First-principles data

With r²SCAN+rVV10, we obtain for Ge₂TeSe (space group P6₃mc, No. 186) an E_f of -0.14 eV/atom. With DFT (r2SCAN), we obtain for PtCuPSe2 (space group Cmc21) an E_f of -0.44 eV/atom. With DFT (r2SCAN), we obtain for Cu₂CdSnS₄ (space group P1, No. 1) an E_f of -0.45 eV/atom. With DFT (r2SCAN), we obtain for BaCaCoN2 (space group P4/nmm) an E_f of -0.63 eV/atom. Calculations on Zr₆GaSi (space group P6̄m2, No. 187) with DFT (LDA) (remark: doubtful: it includes the strain energy of another functional's geometry) yield an E_f of -0.38 eV/atom. Calculations on carlinite (Tl₂S) with revTPSS yield an E_f of -0.30 eV/atom. In experiments on Tl2S (R-3), the formation enthalpy is -0.335 eV/atom (298 K). Calculations on HgZn3S3Se (space group P3m1) with DFT (PBEsol) yield an E_f of -0.59 eV/atom. With DFT (r2SCAN), we obtain for GaN (space group R3m, No. 160) an E_f of -0.63 eV/atom. In the lab, GaN (P63mc) shows a formation enthalpy of -160 kJ/mol.